Task: estimate the DFT (r2SCAN) result for hexagonal GdZnIn (P63/mmc, hexagonal).
Answer: E above hull 30 meV atom⁻¹, atomisation energy per atom 3.16 eV/atom, electronic DOS g(EF) 0.43 per eV per atom, Sommerfeld parameter γ from the bare DOS at EF 3.00 mJ/(mol K²) and crystallographic density Dx 8.15 g/cm3

Q: What does DFT (r2SCAN) give for Sc4MgAgIn2 (R-3m)?
A: The E above hull is 18 meV atom⁻¹, the atomisation energy per atom is 3.58 eV/atom, the electronic DOS g(EF) is 0.83 per eV per atom, the Sommerfeld parameter γ from the bare DOS at EF is 15.60 mJ/(mol K²) and the crystallographic density Dx is 5.16 g/cm3.

Q: What does DFT (r2SCAN) give for monoclinic CuMnSe4 (P21/c, monoclinic)?
A: The E above hull is 38 meV atom⁻¹, the atomisation energy per atom is 3.25 eV/atom, the electronic DOS g(EF) is 0.33 per eV per atom, the Sommerfeld parameter γ from the bare DOS at EF is 4.68 mJ/(mol K²) and the crystallographic density Dx is 5.90 g/cm3.

Q: What does DFT (r2SCAN) give for orthorhombic Zr6RhZn5 (Immm, orthorhombic)?
A: The E above hull is 44 meV atom⁻¹, the atomisation energy per atom is 4.28 eV/atom, the electronic DOS g(EF) is 0.60 per eV per atom, the Sommerfeld parameter γ from the bare DOS at EF is 17.0 mJ/(mol K²) and the crystallographic density Dx is 7.41 g/cm3.

Task: estimate the DFT (r2SCAN) result for orthorhombic Ba3Mg2Sn9 (Immm, orthorhombic).
Answer: E above hull 103 meV atom⁻¹, atomisation energy per atom 3.18 eV/atom, electronic DOS g(EF) 0.33 per eV per atom, Sommerfeld parameter γ from the bare DOS at EF 10.9 mJ/(mol K²), crystallographic density Dx 5.77 g/cm3 and formation energy with SOC -0.403 eV/atom

Task: estimate the r2SCAN+rVV10 result for In2AmTe4 (Cccm).
Answer: E above hull 19 meV atom⁻¹, atomisation energy per atom 3.34 eV/atom, electronic DOS g(EF) 0.08 per eV per atom, Sommerfeld parameter γ from the bare DOS at EF 1.26 mJ/(mol K²), crystallographic density Dx 6.81 g/cm3 and formation energy with SOC -0.749 eV/atom

Task: estimate the DFT (r2SCAN) result for Ti5TaSb2 (P-4m2).
Answer: E above hull 41 meV atom⁻¹, atomisation energy per atom 4.95 eV/atom, electronic DOS g(EF) 0.62 per eV per atom, Sommerfeld parameter γ from the bare DOS at EF 11.60 mJ/(mol K²), crystallographic density Dx 7.70 g/cm3 and formation energy with SOC -0.387 eV/atom

Task: estimate the r2SCAN+rVV10 result for tetragonal Ag4MnTe4 (I-42m, tetragonal).
Answer: E above hull 108 meV atom⁻¹, atomisation energy per atom 2.99 eV/atom, electronic DOS g(EF) 0.53 per eV per atom, Sommerfeld parameter γ from the bare DOS at EF 11.25 mJ/(mol K²), crystallographic density Dx 6.49 g/cm3 and formation energy with SOC -0.083 eV/atom

Task: estimate the DFT (r2SCAN) result for tetragonal Ti3Ga4 (I4/mmm, tetragonal).
Answer: E above hull 51 meV atom⁻¹, atomisation energy per atom 4.09 eV/atom, electronic DOS g(EF) 0.70 per eV per atom, Sommerfeld parameter γ from the bare DOS at EF 11.48 mJ/(mol K²) and crystallographic density Dx 6.27 g/cm3

Task: estimate the DFT (r2SCAN) result for orthorhombic DyNiGa (Pnma, orthorhombic).
Answer: E above hull 0.0 meV atom⁻¹, electronic DOS g(EF) 0.57 per eV per atom, Sommerfeld parameter γ from the bare DOS at EF 4.05 mJ/(mol K²) and crystallographic density Dx 9.16 g/cm3

Q: What does DFT (r2SCAN) give for orthorhombic CeNp3S4 (Cmmm, orthorhombic)?
A: The E above hull is 2 meV atom⁻¹, the atomisation energy per atom is 5.74 eV/atom, the electronic DOS g(EF) is 0.58 per eV per atom, the Sommerfeld parameter γ from the bare DOS at EF is 10.88 mJ/(mol K²), the crystallographic density Dx is 8.86 g/cm3 and the formation energy with SOC is -2.066 eV/atom.

Q: What does r2SCAN+rVV10 give for tetragonal NiMnSe2 (P-4m2, tetragonal)?
A: The E above hull is 146 meV atom⁻¹, the atomisation energy per atom is 3.94 eV/atom, the electronic DOS g(EF) is 0.55 per eV per atom, the Sommerfeld parameter γ from the bare DOS at EF is 5.24 mJ/(mol K²) and the crystallographic density Dx is 5.42 g/cm3.

Task: estimate the DFT (r2SCAN) result for tetragonal Pt6GaBi (P4/mmm, tetragonal).
Answer: E above hull 72 meV atom⁻¹, atomisation energy per atom 5.14 eV/atom, electronic DOS g(EF) 0.48 per eV per atom, Sommerfeld parameter γ from the bare DOS at EF 9.12 mJ/(mol K²), crystallographic density Dx 18.47 g/cm3 and formation energy with SOC -0.167 eV/atom

Task: estimate the DFT (r2SCAN) result for trigonal Hf3Mo2Pt (P-3m1, trigonal).
Answer: E above hull 64 meV atom⁻¹, atomisation energy per atom 6.45 eV/atom, electronic DOS g(EF) 0.72 per eV per atom, Sommerfeld parameter γ from the bare DOS at EF 10.14 mJ/(mol K²), crystallographic density Dx 14.26 g/cm3 and formation energy with SOC -0.449 eV/atom

Task: estimate the DFT (r2SCAN) result for tetragonal Ba2EuReO6 (I4/m, tetragonal).
Answer: E above hull 0.0 meV atom⁻¹, atomisation energy per atom 5.84 eV/atom, electronic DOS g(EF) 0.48 per eV per atom, Sommerfeld parameter γ from the bare DOS at EF 11.4 mJ/(mol K²), crystallographic density Dx 7.69 g/cm3 and formation energy with SOC -2.761 eV/atom

Q: What does DFT (r2SCAN) give for tetragonal WPt5Cu2 (I4/mmm, tetragonal)?
A: The E above hull is 54 meV atom⁻¹, the atomisation energy per atom is 5.72 eV/atom, the electronic DOS g(EF) is 0.93 per eV per atom, the Sommerfeld parameter γ from the bare DOS at EF is 17.60 mJ/(mol K²), the crystallographic density Dx is 18.56 g/cm3 and the formation energy with SOC is -0.192 eV/atom.

Q: What does DFT (r2SCAN) give for orthorhombic Y4SbS3 (Cmmm, orthorhombic)?
A: The E above hull is 49 meV atom⁻¹, the atomisation energy per atom is 5.49 eV/atom, the electronic DOS g(EF) is 0.37 per eV per atom, the Sommerfeld parameter γ from the bare DOS at EF is 7.04 mJ/(mol K²), the crystallographic density Dx is 5.11 g/cm3 and the formation energy with SOC is -1.999 eV/atom.

Q: What does DFT (r2SCAN) give for tetragonal Ca2Cu3Ga4Si (P-4m2, tetragonal)?
A: The E above hull is 59 meV atom⁻¹, the atomisation energy per atom is 3.54 eV/atom, the electronic DOS g(EF) is 0.35 per eV per atom, the Sommerfeld parameter γ from the bare DOS at EF is 8.2 mJ/(mol K²) and the crystallographic density Dx is 5.50 g/cm3.

Q: What does DFT (r2SCAN) give for trigonal AgIrAsO6 (P-31c, trigonal)?
A: The E above hull is 47 meV atom⁻¹, the atomisation energy per atom is 4.15 eV/atom, the electronic DOS g(EF) is 0.33 per eV per atom, the Sommerfeld parameter γ from the bare DOS at EF is 7.11 mJ/(mol K²), the crystallographic density Dx is 7.39 g/cm3 and the formation energy with SOC is -0.838 eV/atom.

Task: estimate the DFT (r2SCAN) result for tetragonal ScPtAu2 (I-4m2, tetragonal).
Answer: E above hull 41 meV atom⁻¹, atomisation energy per atom 4.94 eV/atom, electronic DOS g(EF) 0.29 per eV per atom, Sommerfeld parameter γ from the bare DOS at EF 2.68 mJ/(mol K²), crystallographic density Dx 15.46 g/cm3 and formation energy with SOC -0.803 eV/atom

Task: estimate the DFT (r2SCAN) result for Ag5Al2 (C2/c).
Answer: E above hull 19 meV atom⁻¹, atomisation energy per atom 3.12 eV/atom, electronic DOS g(EF) 0.26 per eV per atom, Sommerfeld parameter γ from the bare DOS at EF 4.34 mJ/(mol K²) and crystallographic density Dx 8.48 g/cm3

Q: What does DFT (r2SCAN) give for La3Pt7Cu2 (R-3m)?
A: The E above hull is 13 meV atom⁻¹, the atomisation energy per atom is 5.90 eV/atom, the electronic DOS g(EF) is 0.54 per eV per atom, the Sommerfeld parameter γ from the bare DOS at EF is 15.1 mJ/(mol K²), the crystallographic density Dx is 14.15 g/cm3 and the formation energy with SOC is -0.931 eV/atom.

Q: What does DFT (r2SCAN) give for orthorhombic MoIr2Ge3 (Pmc21, orthorhombic)?
A: The E above hull is 99 meV atom⁻¹, the atomisation energy per atom is 5.46 eV/atom, the electronic DOS g(EF) is 0.76 per eV per atom, the Sommerfeld parameter γ from the bare DOS at EF is 10.68 mJ/(mol K²), the crystallographic density Dx is 12.32 g/cm3 and the formation energy with SOC is -0.196 eV/atom.

Task: estimate the DFT (r2SCAN) result for orthorhombic Sr2MgIr2Ga (Ibam, orthorhombic).
Answer: E above hull 51 meV atom⁻¹, atomisation energy per atom 4.15 eV/atom, electronic DOS g(EF) 0.25 per eV per atom, Sommerfeld parameter γ from the bare DOS at EF 3.60 mJ/(mol K²), crystallographic density Dx 7.85 g/cm3 and formation energy with SOC -0.391 eV/atom